Computed values

monoclinic CFe2Ge2LaY in Cm by PET-OMat-S (machine-learned potential) → volume of the conventional unit cell 242.0 Å³, number of atoms in the cell 14, volume per atom 17.28 Å³
monoclinic AuBaO2 in C2/m by SevenNet-0 (machine-learned potential) → volume of the conventional unit cell (Z = 4) 302.1 Å³, volume per atom 18.88 Å³